Simulation summary

Compound & Space group & Method & Result \\
\hline
GeAs (germanium arsenide) & R3m & r2SCAN+rVV10 & volume of the conventional unit cell (hexagonal axes) 289.6 Å³; number of formula units Z 6 \\
K$_{2}$TlGdI$_{6}$ & C2 & r2SCAN+rVV10 & unit cell volume (Z = 2) 916.2 Å³ \\